Simulation summary

r²SCAN predicts that Ca3 Pt4 Y1 (I4/mmm) has a states at Fermi level with spin-orbit coupling of 0.35 per eV per atom and a cohesive energy with spin-orbit coupling of 4.85 eV/atom.
r²SCAN predicts that Mg2ZnSeS2 (Cmc21) (at 600 K) has a cubic forces at classical thermal displacements percent of harmonic of 30, a four phonon percent of heat carrying phonons scattering of 17 and a tunnelling percent of conductivity of 4.
r2SCAN+rVV10 predicts that I-42d CuAlS2(110) on P2/c ScTaO4(110) has a work of separation of 1.27 J/m², a shortest distance across of 1.79 Å and an interface dipole of 1.05 eV.
HSE predicts that C20H28CuNa2O26 (C2/m) has a computed band gap of 3.57 eV.
r²SCAN gives Al2 S8 Zn5 (I-4m2) (at 300 kelvin) a median free path (heat carriers) of 180 nm, a median speed (heat carriers) of 3.0 km/s and a median lifetime (heat carriers) of 49 ps.
r2SCAN+U predicts that Cr1 Mn3 O24 P6 Te2 (P1) has an other spins edge below the valence band top of 0.28 eV and an other spins edge above the conduction band bottom of 1.40 eV.
r2SCAN+SOC gives Co1 Pt2 Rh9 (P4/mmm) a spin magnetisation of 0.29 T.
r²SCAN gives Ca4PdAg (C2/c) a plasma frequency of 3.04 eV, a rms Fermi velocity of 4.45 ×10⁵ m/s, a resistivity times mean free path of 25.1 ×10⁻¹⁶ Ω m², a lowest plasma frequency of 2.58 eV, a highest plasma frequency of 3.59 eV and a resistivity times mean free path along best axis of 18.8 ×10⁻¹⁶ Ω m².
r2SCAN+rVV10 shifted to the HSE06 gap predicts that Ba5 Cr1 N5 (C2/m) has a refractive index at 589 nm (at 34° from a) of 2.55, a refractive index at 589 nm (along b) of 2.63 and a refractive index at 589 nm (at 12° from c) of 3.03.
r²SCAN predicts that Mg1 P2 (Cmce) (at 600 kelvin) has a frequency below which heat is carried in 100 nm grains (50%) of 79 cm-1 and a frequency below which heat is carried in 100 nm grains (90%) of 199 cm-1.
r²SCAN predicts that Mn4 O13 Sr7 (P2_1/c) has a Neel temperature of 190 K, a mean field temperature of 545 K, a Curie Weiss temperature of -565 K, a magnon bandwidth of 81 meV, a fastest magnon speed of 24 km/s and a slowest magnon speed of 6.6 km/s.
r²SCAN predicts that Ce1 K4 O12 Pu3 (P-1) has an electron mass (along [1−10]) of 10 m_e and an electron mass (along [110]) of 23 m_e.
r²SCAN predicts that a neutral missing Al atom in Al1 C2 Hf4 Se1 (P-6m2) (supercell size: 32 atoms) has a mean outward shift of the defect site's first shell of neighbours of 0.008 Å and a largest shift of a host atom of 0.155 Å.
HSE12s predicts that YScO2 (R-3m) has a computed band gap of 0.00 eV.
r²SCAN predicts that IrBiSb (P21/c) has a resistivity times mean free path along worst axis of 136 ×10⁻¹⁶ Ω m².
HSE06+SOC gives n-type conduction in Ca3 F2 Sn1 (Cmcm) a Seebeck coefficient at 600 K (doping 1e+18 per cm³) of -635 μV/K, a Seebeck coefficient at 600 K (doping 1e+19 per cm³) of -437 μV/K, a Seebeck coefficient at 600 K (doping 1e+20 per cm³) of -246 μV/K and a Seebeck coefficient at 600 K (doping 1e+21 per cm³) of -104 μV/K.
r2SCAN with HSE06 band edges gives Ba2HfO4 (I4/mmm) a p type limit above valence band of 0.69 eV and a n type limit below conduction band of -0.28 eV.
r²SCAN gives Al2 Ta1 V1 (I4/mmm) a volume of 15.3 Å³/atom.
r²SCAN gives Fe3Ni5 (Cmmm) a reflectance (450 nm) of 62 %, a reflectance (550 nm) of 64 %, a reflectance (633 nm) of 64 % and a reflectance (650 nm) of 64 %.
r2SCAN+D3(BJ) gives a nanosheet of Pt2 Se10 Ta2 Ti1 (Cm) (1-layer) a cleavage energy of 0.44 J/m2.
r²SCAN predicts that As3 Ca2 Mg2 (C2/m) has a bulk over shear modulus of 1.50, a longitudinal sound speed of 5.26 km/s, a transverse sound speed of 3.13 km/s, a mean sound speed of 3.46 km/s, a Debye temperature of 359 K and a minimum lattice thermal conductivity of 0.78 W/(m K).
r2SCAN+U+rVV10 predicts that Fe2 I8 Pb1 (C2/m) has a field gradient Vzz (Pb) of -3.05 ×10²¹ V/m², a field gradient's asymmetry (Pb) of 0.42, a field gradient Vzz (Fe) of -3.02 ×10²¹ V/m² and a field gradient's asymmetry (Fe) of 0.34.
r²SCAN gives Ti1 V3 W2 (P-3m1) a mean Bader charge (Ti) of 1.29 e, a mean Bader charge (V) of 0.23 e and a mean Bader charge (W) of -1.00 e.
r²SCAN predicts that Ba5 C2 F2 (R-3m) has a volume of 36.9 Å³/atom.
r²SCAN predicts that gold (Fm-3m) (under biaxial strain of +0.75% in the (111) plane) (remark: doubtful) has an energy relative to the unstrained cell of -0.257 meV/atom.
HSE06+BSE predicts that La2 Mg1 O6 V1 (R-3) (remark: doubtful) has a binding energy of the lowest direct exciton of 1.792 eV and an energy of the lowest bright exciton of 2.533 eV.
r²SCAN predicts that Al1 Cu1 Pd1 Pt1 (Pmmm) has a bulk modulus of 197 GPa.
r²SCAN predicts that Al2 Ga1 N4 Sc1 (Pm) (under biaxial strain of -0.5% in the (100) plane) has an energy relative to the unstrained cell of 0.699 meV/atom and a mean in-plane stress, positive in tension of -1.807 GPa.
r2SCAN+rVV10 gives Al1 Na3 Sb4 Sr3 (P6_3mc) a computed least direct gap with spin-orbit coupling of 0.79 eV.
r²SCAN predicts that In1 Ru2 V1 (P4/mmm) has a nearest neighbours (Ru–V) of 2.58 Å and a nearest neighbours (Ru–In) of 2.80 Å.
r2SCAN+rVV10 gives amorphous B73H27 (density 2.136 g/cm³) (remark: a learned potential made the glass; the glass is under strong stress; the alloy has partly unmixed; this method failed its lab check; its conductivities tend to be low) a Allen-Feldman thermal conductivity at 300 K of 1.11 W/(m K) and a thermal diffusivity at 300 K of 0.430 mm²/s.
r²SCAN gives D022 TiAl3 (I4/mmm) (at 300 K) a median speed (heat carriers along the worst direction) of 3.2 km/s and a median lifetime (heat carriers along the worst direction) of 9.1 ps.